## monoclinic K₄H₂ClBr in P2/m
PBEsol results
conventional cell volume: 221.6 Å³
number of formula units Z: 1

## cubic LiRhIn₂ in Fm3̄m
WC results
volume of the conventional unit cell: 267.9 Å³
number of atoms in the cell: 16

## monoclinic titanium dioxide in C2/m
HSE06 results
unit cell volume (Z = 16): 565.9 Å³

## CaZn2O3 in P3m1
rigid-ion Morse (force field) results
volume of the conventional unit cell (Z = 2): 165.0 Å³
volume per atom: 13.75 Å³